Calculations on Nb$_{4}$B$_{7}$C in P-6m2 with HISS yield a conventional cell volume of 113.6 Å³ and a number of atoms in the cell of 12.

Calculations on BaCaHf2O6 in P4/mmm with PBE yield a unit cell volume of 144.0 Å³, a number of formula units Z of 1 and a volume per atom of 14.40 Å³.

Calculations on monoclinic Li2ZrO3 in C2/c with HSEsol yield a volume of the unit cell (Z = 4) of 236.4 Å³ and a volume per atom of 9.850 Å³.

Calculations on C15 ZrZn2 in Fd-3m with SevenNet-l3i5 (machine-learned potential) yield a volume of the conventional unit cell of 407.7 Å³ and a number of atoms in the cell of 24.

Calculations on NbRu$_{3}$B in Pm-3m with r²SCAN yield a unit-cell volume (Z = 1) of 66.35 Å³.

With r²SCAN, we obtain for orthorhombic HoPdAl a unit-cell volume of 233.0 Å³ and a number of atoms in the cell of 12.

Calculations on YbFeIn5 in P4/mmm with MACE-MPA-0 (machine-learned potential) (remark: not the ground state) yield a cell volume (Z = 1) of 162.9 Å³.

With LDA, we obtain for C10H4N4S4 in P21/c a volume of the conventional unit cell (44 atoms) of 502.1 Å³ and a volume per atom of 11.41 Å³.

Calculations on Li$_{2}$HI in P4/mmm with PBEsol yield a conventional cell volume (Z = 1) of 79.97 Å³.

With PBEsol, we obtain for La2TiCoO6 in Fm-3m (remark: doubtful) a cell volume of 455.5 Å³ and a number of formula units Z of 4.

With r²SCAN, we obtain for TiNbIr$_{3}$Zn in P4/nmm a unit-cell volume (Z = 2) of 176.3 Å³.

With r²SCAN, we obtain for ScHf$_{3}$B$_{2}$BiS in P3m1 a unit cell volume (Z = 1) of 142.4 Å³ and a volume per atom of 17.80 Å³.

Calculations on AlB5N6 in P3m1 with PBE yield a unit cell volume of 80.57 Å³ and a number of atoms in the cell of 12.

With PET-OMat-S (machine-learned potential), we obtain for Hf$_{2}$Mn in C2/m a unit cell volume (12 atoms) of 218.9 Å³.

With Stillinger-Weber (force field), we obtain for ordered Cd$_{0.8}$Zn$_{0.2}$S in I-4m2 a volume of the conventional unit cell (20 atoms) of 474.2 Å³.

Calculations on CsMgAgTe2 in I-4m2 with PBEsol yield a cell volume V of 320.8 Å³, a number of formula units Z of 2 and a volume per atom of 32.08 Å³.

Calculations on 3C-SiC in F-43m with revPBE yield a unit cell volume (Z = 4) of 85.58 Å³.

With r²SCAN, we obtain for CaCuGa$_{2}$Al in I-4m2 a unit cell volume (Z = 2) of 183.2 Å³.

With r²SCAN, we obtain for TlCuTiS3 in P21/m a volume of the unit cell of 249.2 Å³ and a number of atoms in the cell of 12.

Calculations on WC-type NbN in P-6m2 with r²SCAN yield a unit cell volume (2 atoms) of 21.72 Å³ and a volume per atom of 10.86 Å³.

With PBEsol, we obtain for BSb in F-43m a unit cell volume (Z = 4) of 142.6 Å³ and a volume per atom of 17.83 Å³.

Calculations on LaY2RhAl3Si2 in Amm2 with r²SCAN yield a unit cell volume (Z = 2) of 364.7 Å³.

Calculations on NiTe in R-3m with r2SCAN+rVV10 yield a unit cell volume (hexagonal axes) of 236.9 Å³ and a number of atoms in the cell of 12.

With r²SCAN, we obtain for W$_{2}$Si in P-31m a unit cell volume (Z = 3) of 158.9 Å³.